DFT results

We ran DFT-r2SCAN on Y4As2PSe in P2/m, No. 10 (remark: metallic, and in good metals electrons carry most of the heat) and found that its B/G is 1.44, its longitudinal speed of sound is 5.55 km s⁻¹, its transverse sound velocity is 3.33 km s⁻¹, its average speed of sound is 3.68 km s⁻¹, its Debye temperature θ_D is 380 K and its amorphous limit of the lattice thermal conductivity is 0.82 W/m·K.

We ran r²SCAN+U on MnTiO3 in R3c and found that its energy above the convex hull is 37 meV/atom and its mass per unit volume is 4.65 g/cm³. As measured, it has a density of 4.68 g/cm³ (LiNbO3 structure (MnTiO3-II)).

When C4H20MnN4Te2 in C2/c is calculated with r²SCAN+rVV10, the bulk elastic modulus is 14 GPa.

We ran r²SCAN + spin-orbit coupling on TaCr3Al2C2 in P3m1, No. 156 and found that its m_orb(Ta) for M ∥ [1 2 −2] is 0.001 Bohr magnetons.

When C_{O} in 2H delafossite silver cobalt oxide is calculated with r²SCAN with HSE06 band edges, the trap level E_t − E_v (2-/-) is 2.44 eV and the trap depth E_c − E_t (2-/-) is 0.33 eV.

When a KYS2 (0001)/barium stannate (100) junction, lattice match 3 is calculated with r²SCAN+rVV10, the work of separation per unit area is 0.705 J m⁻², the d_min (film–substrate) is 2.70 Å and the potential step due to the interface dipole is -2.41 eV.

When C2H6Cl5TaTe in Cmc21 is calculated with r²SCAN+D3(BJ), the E_f is -0.75 eV atom⁻¹.

When V_{Sr} in Ba2SrAs4 in Fdd2, No. 43 (Δμ at the growth limit of lowest defect ΔH_f) is calculated with r²SCAN+rVV10 with HSE06 band edges (remark: further charges may be stable), the formation energy for E_F in the middle of the band gap is 1.99 eV.

When Na3Ca3InP4 in P63mc is calculated with DFT-r2SCAN, the average volume of sodium atoms by Bader partitioning is 10.8 Å³, the average volume of calcium atoms by Bader partitioning is 15.1 Å³, the average volume of indium atoms by Bader partitioning is 19.2 Å³ and the average volume of phosphorus atoms by Bader partitioning is 42.9 Å³.

We ran DFT-r2SCAN on Li3CaCuS3 in R3m and found that its rigidity modulus is 41 GPa and its Young modulus is 99 GPa.

When ML tin monosulfide in contact with bismuth (01-12) is calculated with r²SCAN+rVV10, the unrelaxed interfacial cleavage energy is 0.413 J m⁻², the interface distance d is 3.21 Å, the work function Φ of the contact is 4.06 eV and the sheet-induced vacuum level shift is -0.00299 eV.

We ran r²SCAN+rVV10 on Fm-3m Li2S(111) on Pm-3m BaSnO3(100), fit 2 and found that its work of separation per unit area is 1.12 J m⁻², its d_min (film–substrate) is 1.99 Å and its potential step due to the interface dipole is -0.652 eV.

When O_{i} in Ba2Ca2LaFe5O13 in Ima2, No. 46 is calculated with r²SCAN+U, the binding energy of an extra oxygen atom to the host lattice is 0.39 eV, the excess volume of the cell with one added O atom over the pristine cell is -4.0 Å³, the change in total magnetic moment of the cell on adding one O atom is 0.78 Bohr magnetons and the magnitude of the volume change on inserting one O atom is 4.0 Å³.

When Sr4OBr6 in P63mc is calculated with r²SCAN+rVV10 shifted to the HSE06 gap, the long-wavelength refractive index is 1.84, the electronic part of the relative permittivity (ε_el) is 3.37, the n at 589 nm is 1.87, the optical anisotropy Δn in the long-wavelength limit is 0.007, the optical anisotropy Δn (589 nm) is 0.007 and the ν_d is 37.

We ran DFT-r2SCAN on Ag3Fe(CN)6 (silver ferricyanide) in P-31m, No. 162 and found that its hole effective mass in the ab plane is 10 m_0 and its effective mass of holes in the c direction is 2.8 m_0.

When the (110) surface of V3Al in P4/mmm (10.8 Å film) is calculated with SOGGA, the DOS near E_F (about ±0.2 eV) is 0.956 states/eV per atom.

We ran DFT-PBEsol on La2GaSe in R-3m, No. 166 and found that its C33 is 90.58 GPa, its C44 is 51.29 GPa, its orientationally averaged unscreened plasma frequency is 2.932 eV, its ħω_p,ab is 3.230 eV, its bare c-axis plasma frequency ω_p,c is 2.221 eV and its orientation-averaged ρλ product is 23.10 10⁻¹⁶ Ω m².

When BiInO3 (bismuth indate) in R3c, No. 161 (at 300 kelvin) is calculated with DFT-r2SCAN, the a-axis lattice thermal conductivity is 4.0 W/m·K, the κ_L along b is 4.0 W/m·K and the κ_L along c is 4.2 W/m·K.

When Pd2CuSn in Pmmn, No. 59 is calculated with DFT-r2SCAN, the R(450 nm) is 41 %, the R(550 nm) is 47 %, the R(633 nm) is 54 % and the R(650 nm) is 56 %.

We ran DFT-HSE06 on OsSbS in P2_1/c, No. 14 and found that its calculated smallest valence-to-conduction band gap at the same k-point is 2.055 eV. When it is measured, the band gap is 1.2 eV (thermal gap, from data above 700 K, resistivity vs temperature).

When Ba2V4Te3O18 in C2/c, No. 15 is calculated with HSE06+D3, the calculated energy band gap is 4.24 eV.

When CdZn4SeTe4 in R3m, No. 160 is calculated with Stillinger-Weber (force field), the lowest optical phonon frequency at Γ (imaginary shown as negative) is 34.49 1/cm.

When GeBiTe3 in P-31m, No. 162 is calculated with HSE06+D3(BJ), the E_f is -0.17 eV atom⁻¹.

We ran r²SCAN+rVV10 on amorphous GePTe (atomic ratio Ge:P:Te = 36:13:51) (remark: a learned potential made the glass) and found that its mass density ρ_m is 5.239 g/cm³, its Young modulus is 29.030 GPa, its average coordination number is 2.883, its average bond length is 2.630 Å and its formation energy per atom is 0.071 eV atom⁻¹.